Computed values

We ran r²SCAN on Au4 Bi1 Sn3 [Cmmm] and found that its spectral extent of optical hyperbolicity is 0.00 eV and its avg. Im ε_inter for λ from 800 to 2500 nm is 37.